Task: estimate the DFT (r2SCAN) result for La12Ni6Sb (Im-3).
Answer: number of electrons outside the atoms per formula unit 0.46